DFT results

r2SCAN meta-GGA predicts that CaAuZn2Ga [#44] has an avg. Bader charge (Ca) of 1.44 e, an avg. Bader charge (Au) of -1.25 e, an avg. Bader charge (Zn) of -0.11 e and an avg. Bader charge (Ga) of 0.03 e.

r2SCAN meta-GGA gives Sc6Si2SbSe3 [#12] an avg. Bader charge (Sc) of 1.61 e, an avg. Bader charge (Si) of -1.92 e, an avg. Bader charge (Sb) of -1.57 e and an avg. Bader charge (Se) of -1.42 e.